DFT results

At the PET-OMAD-S (machine-learned potential) level, Ti3Sn in Pm-3n shows an incompressibility of 110 GPa.

At the r2SCAN+rVV10 shifted to the HSE06 gap level, SnScAgSe3 in Pnma, #62 shows a refractive index n (λ → ∞) of 3.28, an ε_inf of 10.8, an optical constant n at 589 nm of 4.56, a double refraction at long wavelengths of 0.292, a birefringence (λ = 589 nm) of 1.352 and a photon energy at which the direct absorption coefficient reaches 1 μm⁻¹ of 1.75 eV.